Computed values

Calculations on Ca2HfO4 (space group Pbca, No. 61) with r2SCAN meta-GGA yield a volume of the unit cell of 385.0 Å³, a number of formula units Z of 4 and a volume per atom of 13.75 Å³.